[r2SCAN] ZrAuZn2 [Cmcm]: C11 = 153 GPa, C12 = 96.5 GPa, C13 = 107 GPa, C22 = 191 GPa, C23 = 84.4 GPa, C33 = 225 GPa